{"compound": "Y₃GaN", "space_group": "No. 221", "system": "V_Ga×, supercell size: 40 atoms", "method": "r2SCAN", "N(E) within ~0.4 eV of EF [states/eV per atom]": 0.562}
{"compound": "NiAu₄Cu₃", "space_group": "No. 47", "system": "V_Cu× (next to 8 Au, 2 Cu and 2 Ni), supercell size: 32 atoms", "method": "LDA", "N(E) within ~0.4 eV of EF [states/eV per atom]": 0.545}
{"compound": "Y4BSeS2", "space_group": "Imma", "system": "Imma order with 62% unlike pairs", "method": "HISS", "N(E) within ~0.4 eV of EF [states/eV per atom]": 0.264}
{"compound": "Cu₂ZrTe₃", "space_group": "No. 12", "system": "at 2 GPa", "method": "r²SCAN-L", "N(E) within ~0.4 eV of EF [states/eV per atom]": 0.111}
{"compound": "Pt2Cu", "space_group": "Pnma", "method": "HISS+SOC", "N(E) within ~0.4 eV of EF [states/eV per atom]": 0.534}
{"compound": "Hf₄ZrSe₅Te₅", "space_group": "No. 156", "method": "rMS-RPBEl", "N(E) within ~0.4 eV of EF [states/eV per atom]": 0.226}
{"compound": "Ni6Al5Si", "space_group": "Cmmm", "method": "HSE06", "N(E) within ~0.4 eV of EF [states/eV per atom]": 0.266}
{"compound": "Sr₃Ca₂Al₅Sn", "space_group": "No. 187", "system": "V_Ca×, supercell size: 33 atoms", "method": "PBEsol", "N(E) within ~0.4 eV of EF [states/eV per atom]": 0.496}
{"compound": "LaYMn₄Si₄", "space_group": "No. 123", "system": "Si_Mn×, supercell size: 30 atoms", "method": "LDA", "N(E) within ~0.4 eV of EF [states/eV per atom]": 0.654, "spin polarization around the Fermi energy [%]": -18.40, "net μ_spin per cell [Bohr magnetons]": 22.32, "largest local spin magnetic moment μ_spin [Bohr magnetons]": 2.660}
{"compound": "Pd₂PtTe₃Se₃", "space_group": "No. 146", "method": "r2SCAN", "N(E) within ~0.4 eV of EF [states/eV per atom]": 0.388, "highest Γ-point phonon frequency of the simulation cell [1/cm]": 199.7, "formation energy referenced to the P3m1 phases of PdTeSe and PtTeSe [meV atom⁻¹]": 3.473}
{"compound": "TiNbCN", "space_group": "No. 187", "system": "P_C (next to 5 Nb), P doping level: 16.7%", "method": "HISS", "N(E) within ~0.4 eV of EF [states/eV per atom]": 0.316}
{"compound": "Al₂Pt", "space_group": "No. 140", "system": "using the Al₂Cu cell parameters", "method": "r2SCAN", "N(E) within ~0.4 eV of EF [states/eV per atom]": 0.289, "orientationally averaged unscreened plasma frequency [eV]": 7.164, "basal-plane Drude plasma energy ħω_p [eV]": 7.613, "Drude ħω_p (c-axis component) [eV]": 6.168, "direction-averaged ρλ [10⁻¹⁶ Ω m²]": 9.796, "basal-plane resistivity scaling figure of merit (ρ0λ) [10⁻¹⁶ Ω m²]": 9.001}
{"compound": "Rh₄Ge₃Si", "space_group": "No. 6", "system": "Al_Ge (site 3 of 3), substituted fraction x = 1/12", "method": "PBEsol", "N(E) within ~0.4 eV of EF [states/eV per atom]": 0.420}
{"compound": "MgAgCu", "space_group": "P4/nmm", "system": "Fe substituting for Cu, 1 in 8", "method": "HSE06", "N(E) within ~0.4 eV of EF [states/eV per atom]": 0.253, "spin polarization around the Fermi energy [%]": -4.56, "net μ_spin per cell [Bohr magnetons]": 2.857, "largest local spin magnetic moment μ_spin [Bohr magnetons]": 2.985}
{"compound": "Co₄HfNbSi₄", "space_group": "No. 65", "method": "HISS", "N(E) within ~0.4 eV of EF [states/eV per atom]": 0.276, "isotropic shear modulus μ (Hill approximation) [GPa]": 145.1, "isotropic Young's modulus in the Voigt–Reuss–Hill (VRH) scheme [GPa]": 360.8, "highest Γ-point phonon frequency of the simulation cell [1/cm]": 552.2, "formation energy referenced to the I4/mmm phases of Co₂HfSi₂ and Co₂NbSi₂ [meV atom⁻¹]": 6.604, "ν_VRH": 0.243}
{"compound": "antiperovskite Ni₃ZnC", "system": "Cu_Zn, substituted fraction x = 1/8", "method": "PBEsol", "N(E) within ~0.4 eV of EF [states/eV per atom]": 0.700}
{"compound": "CdSn2Te3", "space_group": "I4/mmm", "system": "neutral Te-on-Sn antisite, 30-atom cell", "method": "r2SCAN", "N(E) within ~0.4 eV of EF [states/eV per atom]": 0.212}
{"compound": "Hf₂TiSnZn₂N₂", "space_group": "No. 38", "method": "r²SCAN+rVV10", "N(E) within ~0.4 eV of EF [states/eV per atom]": 0.501}
{"compound": "MnFeCo₃Ni₃", "space_group": "No. 47", "method": "PBEsol", "N(E) within ~0.4 eV of EF [states/eV per atom]": 1.243, "spin polarization around the Fermi energy [%]": -1.27, "largest local spin magnetic moment μ_spin [Bohr magnetons]": 2.694}
{"compound": "Hf₂Zr₂Se₇Te", "space_group": "No. 8", "method": "rVV10", "N(E) within ~0.4 eV of EF [states/eV per atom]": 0.181}
{"compound": "RuWO₄", "space_group": "No. 65", "system": "superlattice with 1/1 periodicity", "method": "SCAN", "N(E) within ~0.4 eV of EF [states/eV per atom]": 0.412}
{"compound": "Ag₄CuAuBi₂Te₈", "space_group": "No. 119", "method": "MS-B86bl", "N(E) within ~0.4 eV of EF [states/eV per atom]": 0.580}
{"compound": "La5Ag2In", "space_group": "I4/mcm", "method": "HSE06", "N(E) within ~0.4 eV of EF [states/eV per atom]": 0.997}
{"compound": "Y₃PdZn₃Si₂", "space_group": "No. 157", "method": "HSE06", "N(E) within ~0.4 eV of EF [states/eV per atom]": 0.324}
{"compound": "Y₆CoBi₂", "space_group": "No. 189", "method": "r2SCAN", "N(E) within ~0.4 eV of EF [states/eV per atom]": 1.081}
{"compound": "Co4Ni3Cu3", "space_group": "P3m1", "system": "Pt substituting for Ni (site 1 of 3), 8.33% Pt", "method": "MS-B86bl", "N(E) within ~0.4 eV of EF [states/eV per atom]": 0.787, "spin polarization around the Fermi energy [%]": -59.64, "net μ_spin per cell [Bohr magnetons]": 35.19, "largest local spin magnetic moment μ_spin [Bohr magnetons]": 1.886}
{"compound": "SrPd₂Ga₃", "space_group": "No. 191", "system": "V_Sr×, supercell size: 36 atoms", "method": "PBEsol", "N(E) within ~0.4 eV of EF [states/eV per atom]": 0.497}
{"compound": "TaV₃Co₄Si₄", "space_group": "No. 6", "method": "WC", "N(E) within ~0.4 eV of EF [states/eV per atom]": 0.690}
{"compound": "CsCl-type CoSi", "space_group": "No. 221", "system": "In_Co, In doping level: 12.5%", "method": "HSE06", "N(E) within ~0.4 eV of EF [states/eV per atom]": 0.218, "spin polarization around the Fermi energy [%]": 6.52, "largest local spin magnetic moment μ_spin [Bohr magnetons]": 0.931}
{"compound": "Ti2VSi2Ge", "space_group": "Cmmm", "method": "PBEsol", "N(E) within ~0.4 eV of EF [states/eV per atom]": 0.680}
{"compound": "Cu3SbS4", "space_group": "Pmn21", "system": "Te substituting for S (site 3 of 3), 1 in 16", "method": "HISS", "N(E) within ~0.4 eV of EF [states/eV per atom]": 0.009}
{"compound": "Zr4In", "space_group": "I4/m", "method": "LDA", "N(E) within ~0.4 eV of EF [states/eV per atom]": 1.175}